Simulation summary

According to r2SCAN meta-GGA, tetragonal YFe₉Al₂ in P4/mbm, tetragonal has a magnetic moment of 0.00 μB per formula unit.

According to HSE06 hybrid DFT, tetragonal Ti₈Co₅Ir₃ in I4/mmm, tetragonal (remark: another spin order may be lower) has a magnetic moment of 7.50 μB per formula unit.

At the r2SCAN meta-GGA level, trigonal Li₂AuVO₂ in P3̄m1, trigonal shows a magnetic moment of 0.00 μB per formula unit.

According to r²SCAN+rVV10, monoclinic K₃Y₂USe₆ in C2/m, monoclinic has a magnetic moment of 3.0 μB/formula unit.

According to r2SCAN meta-GGA, hexagonal MoNi₄P in P6̄2m, hexagonal has a total magnetic moment of 2.9 μB per formula unit.

At the HSE12 level, monoclinic Co₂Pt₂Ni₅ in C2/m, monoclinic (remark: doubtful: the cell isn't fully relaxed) shows a total spin moment per formula unit of 10.04 μB.

At the HSE06 hybrid DFT level, trigonal TlMnSbI₆ in P312, trigonal (remark: other calculations of this phase find no net moment) shows a total magnetic moment per formula unit of 5.00 μB.

According to r2SCAN meta-GGA, orthorhombic HfTi₂O in Cmmm, orthorhombic has a total spin moment of 0.00 μB/formula unit.

At the r2SCAN meta-GGA level, Sc2Re2B2C in C2/m shows a magnetic moment per formula unit of 0.00 μB.

At the r2SCAN meta-GGA level, MgZn2P2 in P-3m1 shows a M_tot of 0.00 μB per formula unit.

At the r2SCAN meta-GGA level, β-W-type Nb₃In shows a magnetic moment of 0.00 μB per formula unit.

At the r2SCAN meta-GGA level, monoclinic BaPbO₂ in C2/c, monoclinic shows a net magnetic moment per f.u. of 0.00 μ_B.

At the r²SCAN+rVV10 level, monoclinic ZrNb₂O₅ in P2₁/c, monoclinic shows a net moment per formula unit of 0.00 μB.

According to r²SCAN+rVV10, triclinic Al₄As₂Se₃ in P1, triclinic has a total spin moment per formula unit of 0.00 μB.

According to r2SCAN meta-GGA, monoclinic YNb₂O₅N in P2₁/c, monoclinic has a magnetic moment per formula unit of 0.00 μB.

At the PBE+D3(BJ) level, trigonal Li₂VF₆ in P3̄m1, trigonal (remark: another spin order may be lower) shows a magnetic moment per formula unit of 1.00 μB.

According to HSE06 hybrid DFT, trigonal ReWSe₂Te₂ in P3m1, trigonal (remark: another spin order may be lower) has a magnetic moment of 1.00 μB per formula unit.

At the DFT-LDA level, orthorhombic Mn₅SbAs₄ in Immm, orthorhombic (remark: another spin order may be lower) shows a magnetic moment of 19.25 μB per formula unit.

At the r2SCAN meta-GGA level, rhombohedral Ca₂Pd₃Si in R3̄m, rhombohedral shows a magnetic moment of 0.00 μB per formula unit.

At the r²SCAN+rVV10 level, Sb6As8Te21 in P31c shows a total magnetic moment of 0.00 μB per formula unit.

At the r2SCAN meta-GGA level, triclinic KNp(SO₄)₂ in P1̄, triclinic shows a net moment of 4.00 μB/formula unit.

According to r²SCAN+U, orthorhombic Ca₂MnO₃ in Immm, orthorhombic has a net magnetic moment of 0.00 μB/formula unit.

According to r2SCAN meta-GGA, NaCl-type LaO has a total magnetic moment of 0.00 μB per formula unit.

At the HSE06 hybrid DFT level, triclinic Mg₇InV₈O₁₆ in P1̄, triclinic shows a net magnetic moment of 0.00 μB/formula unit.

According to GGA-PBE, monoclinic Na₂FeNbO₆ in P2₁/c, monoclinic has a magnetic moment of 0.00 μB per formula unit.

At the r2SCAN meta-GGA level, tetragonal LaRh₂Te₂ in I4/mmm, tetragonal shows a total magnetic moment of 0.00 μB/formula unit.

At the r2SCAN meta-GGA level, CsBa2Sr4Ca2H5S6 in I4/mmm shows a net moment per formula unit of 0.00 μB.

At the HSE06 hybrid DFT level, tetragonal Gd₂O₂Te in I4/mmm, tetragonal (remark: other calculations of this phase find no net moment) shows a total spin moment of 14.0 μB/formula unit.

At the r²SCAN+rVV10 level, orthorhombic LiMgInO₃ in Imm2, orthorhombic shows a net moment per formula unit of 0.00 μB.

At the r²SCAN+rVV10 level, pyrochlore Ca₂Ru₂O₇ shows a M_tot of 0.00 μB per formula unit.

At the r2SCAN meta-GGA level, Pd8N in Fm-3m shows a magnetic moment of 0.00 μB/formula unit.

According to r²SCAN+D4, triclinic Pt₂C₂O₂Cl₃ in P1̄, triclinic has a M_tot of 0.00 μB per formula unit.